RuAl2 intermetallic (I4/mmm, #139) by PBEsol+DMFT → electronic heat capacity coefficient 0.645 mJ/(mol K²)
PdPb (Cmcm) by PBEsol+DMFT → electronic heat capacity coefficient 2.830 mJ/(mol K²)
TiIr2Ga intermetallic (Fm-3m, #225) by PBEsol+DMFT → electronic heat capacity coefficient 16.804 mJ/(mol K²)
ordered TiI2.5Br0.5 (Amm2, #38) by PBEsol+DMFT → electronic heat capacity coefficient 26.544 mJ/(mol K²)
CoPdNi (Imm2), -0.8% biaxial strain in the (001) plane by PBEsol+DMFT → electronic heat capacity coefficient 93.78 mJ/(mol K²)
iron antimonide (Fe2Sb3) (R-3c, #167) by PBEsol+DMFT → electronic heat capacity coefficient 17.615 mJ/(mol K²)
Ni5GeAs2, (001) film, about 11 Å thick (on the ordered crystal's own axes), with P for the outermost As by PBEsol+DMFT → electronic heat capacity coefficient 10.848 mJ/(mol K²)
copper zinc oxide (Cu6ZnO8) (Fm-3m, #225), uniaxial strain ε = -1.5% along [111] by PBEsol+DMFT → electronic heat capacity coefficient 48.57 mJ/(mol K²)
Co3PdNi2 intermetallic (P4/mmm, #123) by PBEsol+DMFT → electronic heat capacity coefficient 190.02 mJ/(mol K²)
magnesium ruthenium cobalt carbide (MgRuCo2C) (P4/mmm, #123), +3% biaxial strain in (001), no Poisson relaxation by PBEsol+DMFT → electronic heat capacity coefficient 43.985 mJ/(mol K²)
TaIrNiZn intermetallic (I-4m2, #119), (100) surface, 3.9 Å thin film by PBEsol+DMFT → electronic heat capacity coefficient 4.304 mJ/(mol K²)
TaMn4Os intermetallic (F-43m, #216) by PBEsol+DMFT → electronic heat capacity coefficient 14.286 mJ/(mol K²)
AgNi7 (R-3m) by PBEsol+DMFT → electronic heat capacity coefficient 186.72 mJ/(mol K²)
Zr2Ta2NbCo intermetallic (C2/m, #12), uniaxial strain ε = -1% along [001] by PBEsol+DMFT → electronic heat capacity coefficient 9.990 mJ/(mol K²)
Co6CuAu intermetallic (P2/m, #10) by PBEsol+DMFT → electronic heat capacity coefficient 206.00 mJ/(mol K²)
Mo2GeN (P6_3/mmc, #194) by PBEsol+DMFT → electronic heat capacity coefficient 14.276 mJ/(mol K²)